DFT results

Crystal	Space group	Case	Method	Remark	Result
MgPd3Ag2	Cmmm	-	r2SCAN	-	L* 82; CIELAB a* 0.00; colour coordinate b* 5; chroma in the CIE L*a*b* colour space 5
Ti2MnFe	P4/mmm	-	r2SCAN	-	g(E$_{F}$) 0.82 per eV per atom
BiTeS	C2/m	(20-1) surface, ending in S over Te	r²SCAN+rVV10	-	half the trace of the surface stress tensor (tensile positive) 0.0 N/m
C$_{16}$H$_{28}$N$_{2}$NiO$_{8}$	P$\bar{1}$	-	r²SCAN+rVV10	-	energy above the convex hull 195 meV per atom; E$_{coh}$ 4.47 eV atom⁻¹; density 1.72 g/cm3
R-3m PtCoO2(0001) on F-43m ZnS(111)A	-	-	r²SCAN+rVV10	-	minimum interfacial distance 2.21 Å; interfacial dipole energy -0.739 eV
InN(11$\bar{2}$0) [P6$_{3}$mc]/SnO(001) [P4/nmm] heterojunction	-	-	r²SCAN+rVV10 with HSE06 band edges	-	VBO (film − the substrate) -1.15 eV; CBO (film − the substrate) -0.71 eV
ternary skutterudite Co$_{2}$Ge$_{3}$Se$_{3}$	-	-	r2SCAN	-	closest Co–Ge contact distance 2.30 Å; closest Co–Se contact distance 2.35 Å
Sc$_{2}$InGa$_{2}$N$_{5}$	C2/m	-	PET-OMAD-S (machine-learned potential)	without LO-TO splitting	top zone-centre optical mode 650 cm^-1
W$_{2}$O$_{2}$I$_{7}$Br	P1	-	HSE06	-	calculated energy gap 0.3 eV
Zr$_{2}$V$_{3}$Fe	R$\bar{3}$m	-	r2SCAN	-	T$_{MF}$ 498 K; Weiss temperature -1040 K
BABF	P$\bar{6}$2c	Si substitutional on Al (Si$_{\mathrm{Al}}$)	HSE06	-	(-/+) CTL above the VBM 6.43 eV; (-/+) CTL below the CBM 1.87 eV
InMnSn	P4/nmm	-	TM	doubtful	degree of spin polarisation around E$_{F}$ -38.26 %